- Rb2Ge2PAs in P3m1, No. 156: DFT (PBEsol) cell volume V (6 atoms) 163.9 Å³
- SnVZr in I4/mmm, No. 139: r2SCAN meta-GGA cell volume V (12 atoms) 235.0 Å³, volume per atom 19.59 Å³
- In5Lu3 in Cmmm, No. 65: MACE-MPA-0 (machine-learned potential) cell volume V (16 atoms) 399.6 Å³
- NiLaSrO4 in I4mm, No. 107: r2SCAN meta-GGA cell volume V (14 atoms) 180.6 Å³, volume per atom 12.90 Å³
- ZnCd2HgSb4 in P2_1, No. 4: HSE06 hybrid DFT cell volume V 452.8 Å³, number of atoms in the cell 16
- HfZnCu2Se4 in I-42m, No. 121: DFT (PBEsol) cell volume V 357.7 Å³, number of formula units Z 2, volume per atom 22.35 Å³
- Tl3Pd2Y in P6/mmm, No. 191: rev-vdW-DF2 cell volume V (6 atoms) 140.6 Å³
- Ga3AlPt4Ge4 in P-43m, No. 215: CHGNet 0.3.0 (machine-learned potential) cell volume V 218.4 Å³, number of atoms in the cell 12, volume per atom 18.20 Å³